| Compound | Space group | Method | Result |
|---|---|---|---|
| Fe3Ni5Pt2 | No. 123 | DFT (r2SCAN) | cell volume (Z = 1) 120.9 Å³ |
| antiperovskite CSnY3 | - | r²SCAN+rVV10 | cell volume 115.6 Å³; number of formula units Z 1 |
| β-quartz O2Si | - | rigid-ion Morse (force field) | cell volume (9 atoms) 124.6 Å³ |
| CdS6Zn5 | No. 156 | Stillinger-Weber (force field) | cell volume (12 atoms) 246.8 Å³; volume per atom 20.56 Å³ |
| O6Sr2TeZn | No. 12 | DFT-PBEsol | cell volume 250.2 Å³; number of formula units Z 2 |
| AlLuN3Sc | No. 44 | PET-OMAD-S (machine-learned potential) | cell volume 129.8 Å³; number of formula units Z 2 |
| InN4Sc2Y | No. 65 | DFT (r2SCAN) | cell volume 201.8 Å³; number of atoms in the cell 16 |
| AgC5N6H3 | P21/c | MS0 | cell volume (60 atoms) 672.7 Å³ |
| In2PSb | R3m | CHGNet 0.3.0 (machine-learned potential) | cell volume (hexagonal axes, 12 atoms) 368.2 Å³ |
| Cs4Fe4O7Cl2 | P-3 | DFT-PBE | cell volume 416.7 Å³; number of formula units Z 1 |
| CaHfPt2 | P4/mmm | AM05 | cell volume 78.18 Å³; number of formula units Z 1; volume per atom 19.54 Å³ |
| BC8 Si | - | DFT-PBEsol | cell volume (16 atoms) 288.4 Å³ |